Calculated properties

Formula & Symmetry & Case & Functional & Remark & Result \\
\hline
tetragonal Cu1 Ni2 Sc2 & P4/mbm & - & r2SCAN meta-GGA & - & electrons per atom (filled shells, Sc 3d) 1.9; band centre from the Fermi level (filled shells, Sc 3d) -2.32 eV; electrons per atom (filled shells, Ni 3d) 8.9; band centre from the Fermi level (filled shells, Ni 3d) -2.11 eV; electrons per atom (filled shells, Cu 3d) 9.7; band centre from the Fermi level (filled shells, Cu 3d) -2.98 eV \\
orthorhombic Pt1 Y3 & Pnma & - & SOGGA & doubtful: it includes the strain energy of another functional's geometry & formation energy -0.64 eV per atom \\
Mg2ZnSe2S & Cmc21 & Li on Mg's site & r²SCAN with HSE06 band edges & further charges may be stable & emission width at 300 K (electron capture at charge 0) 0.45 eV \\
cubic Ac1 Cs2 I6 Na1 & Fm-3m & - & r²SCAN+rVV10 & - & distance to the next valence band 0.00 eV \\